Computed values

ordered Cs1.5Na0.5Te [No. 72] was studied in r2SCAN+rVV10, where its energy above the convex hull equals 47 meV atom⁻¹, its cohesive energy per atom equals 2.61 eV atom⁻¹, its mass per unit volume equals 3.97 g/cm³ and its spin-orbit-corrected formation energy per atom equals -1.198 eV atom⁻¹. Within HSE06, O on S's site in Dy2OS2 [P21/c] (site 4e at 0.18 0.63 0.58) (remark: 4f levels left out) is found to have a (+/0) defect level above the top of the valence band of 0.10 eV and a (+/0) defect level below the bottom of the conduction band of 3.44 eV. Within r2SCAN+rVV10, NaGaSeS [No. 9] is found to have a mean atoms-in-molecules (AIM) charge on Na of 0.86 e, a mean atoms-in-molecules (AIM) charge on Ga of 1.22 e, a mean atoms-in-molecules (AIM) charge on Se of -0.99 e and a mean atoms-in-molecules (AIM) charge on S of -1.09 e. BaBiSbO6 [No. 163] was studied in r²SCAN, where its energy above the convex hull equals 3 meV atom⁻¹, its cohesive energy per atom equals 4.44 eV atom⁻¹, its mass per unit volume equals 6.25 g/cm³ and its spin-orbit-corrected formation energy per atom equals -1.728 eV atom⁻¹.